DFT results

chalcopyrite BeSnAs2 was studied in DFT (r2SCAN), where its maximum thickness-shear-mode (TSM) coupling coefficient k² equals 0.1 %, its largest effective e31 of a substrate-clamped film equals 0.07 C/m² and its maximum energy harvesting figure of merit equals 0 GPa.
Within r2SCAN+rVV10 and r2SCAN, WSeS (P-6m2) is found to have a maximum thickness-shear-mode (TSM) coupling coefficient k² of 0.0 %, a largest effective e31 of a substrate-clamped film of 0.00 C/m² and a maximum energy harvesting figure of merit of 0 GPa.
As2 Ba1 Ge2 (P4_2mc, No. 105) was studied in r2SCAN+rVV10 and r2SCAN, where its maximum thickness-shear-mode (TSM) coupling coefficient k² equals 0.0 %, its largest effective e31 of a substrate-clamped film equals 0.05 C/m² and its maximum energy harvesting figure of merit equals 0.02 GPa.
Bi2 S1 Te2 (R3m, No. 160) was studied in r2SCAN+rVV10 and r2SCAN, where its maximum thickness-shear-mode (TSM) coupling coefficient k² equals 4.9 %, its largest effective e31 of a substrate-clamped film equals 1.16 C/m² and its maximum energy harvesting figure of merit equals 1.3 GPa.